Calculated properties

When Ca4ZnCdAs4 (Cm) is calculated with vdW-DF2, the volume of the conventional unit cell is 535.6 Å³, the number of formula units Z is 2 and the volume per atom is 26.78 Å³.
When orthorhombic ordered CuTe0.25Se0.75 (Pmn2_1) is calculated with r2SCAN+rVV10, the conventional cell volume (16 atoms) is 333.8 Å³ and the volume per atom is 20.86 Å³.